DFT results

Within PBEsol, Ti2FeIr2PdZnGa (I2_12_12_1, no. 24) is found to have a DOS near E_F (about ±0.4 eV) of 0.367 states/eV per atom, a degree of spin polarisation around E_F of 8.78 % and a maximum local spin moment of 0.469 μ_B.
Within r2SCAN, SrPdVO5 (P-1, no. 2) is found to have a ⟨V_Bader⟩(Sr) of 16.4 Å³, a ⟨V_Bader⟩(Pd) of 13.7 Å³, a ⟨V_Bader⟩(V) of 7.5 Å³ and a ⟨V_Bader⟩(O) of 14.1 Å³.
Conduction electrons in Heusler Ru2TiSn was studied in HSE06 + SOC, where its Seebeck coefficient (1e+18 cm⁻³ doping, 300 K) equals -718 uV/K, its Seebeck coefficient (1e+19 cm⁻³ doping, 300 K) equals -520 uV/K, its Seebeck coefficient (1e+20 cm⁻³ doping, 300 K) equals -323 uV/K and its Seebeck coefficient (1e+21 cm⁻³ doping, 300 K) equals -138 uV/K.
Pd2AuAl3 (P4/mmm, no. 123) was studied in r2SCAN, where its bare plasma frequency ω_pl equals 7.64 eV, its square root of the mean-square Fermi velocity equals 11.8 ×10⁵ m/s, its ρλ equals 10.1 ×10⁻¹⁶ Ω m², its lowest plasma frequency ω_p equals 7.14 eV, its ħω_p (max) equals 7.88 eV and its ρλ along the most favorable axis equals 9.65 ×10⁻¹⁶ Ω m².
Within HSE06, BiIn2IrO8 (Cmmm, no. 65) is found to have a computed electronic band gap of 1.92 eV.
SrCdS2O8 (R-3, no. 148) (in the SrMgS2O8 lattice) was studied in HSE06, where its computed min. direct gap equals 7.089 eV.
Within vdW-DF2, MgPd6In (P4/mmm, no. 123) is found to have a DOS near E_F (about ±0.2 eV) of 1.046 states/eV per atom.
CaCo2As2 (I4/mmm, no. 139) was studied in r2SCAN, where its absolute value of the nuclear quadrupole coupling constant of cobalt equals 25.2 MHz, its frequency of the uppermost Co NQR line equals 5.39 MHz, its As-site V_zz equals 13.4 ×10²¹ V/m², its EFG asymmetry parameter η at the As site equals 0.00, its absolute value of the nuclear quadrupole coupling constant of arsenic equals 101 MHz and its frequency of the uppermost As NQR line equals 50.6 MHz.
Within r²SCAN+U, LiMnTiF6 (P321) is found to have an absolute value of the nuclear quadrupole coupling constant of titanium of 50.2 MHz and a frequency of the uppermost Ti NQR line of 10.7 MHz.
Within HSE06 + SOC, GeSi2As3 (C2/m, no. 12) is found to have a S (undoped, highest-σ direction, 900 K) of 142 uV/K, a Seebeck coeff. (intrinsic, 2nd most conductive direction, 600 K) of -298 uV/K, a Seebeck coeff. (intrinsic, 2nd most conductive direction, 900 K) of -210 uV/K, an undoped Seebeck coefficient along the third-best conducting direction at 600 K of -377 uV/K and an undoped Seebeck coefficient along the third-best conducting direction at 900 K of -447 uV/K.
Within HSE06 + SOC, CaAuScSe3 (P21/m) is found to have a σ_3/τ (undoped, 300 K) of 0.0083 ×10¹⁸ per Ω m s, a σ_3/τ (undoped, 600 K) of 0.095 ×10¹⁸ per Ω m s and a σ_3/τ (undoped, 900 K) of 0.24 ×10¹⁸ per Ω m s.
Mo2CrIr5 (Amm2, no. 38) was studied in r²SCAN + SOC, where its anisotropy energy E_ani equals 1.2 meV per magnetic atom.